DFT results

crystal	symmetry	system	method	result
SrZn5(10-11) surface	P6/mmm, #191	terminated by half a plane of Zn, with SrZn2 beneath	r2SCAN	vacuum work function 3.24 eV
3R-silver indium oxide	-	electrons	HSE06 + spin-orbit coupling	Seebeck coefficient (1e+18 cm⁻³ doping, 600 K) -442 μV/K; Seebeck coefficient (1e+19 cm⁻³ doping, 600 K) -249 μV/K; Seebeck coefficient (1e+20 cm⁻³ doping, 600 K) -90 μV/K
AgNi2VS4	P-42m, #111	+1% (001) biaxial strain	r2SCAN	net magnetization 0.25 μB/atom
K2Pt(H2O2)(CN)4	C2/c	-	r2SCAN	calculated bandgap 1.75 eV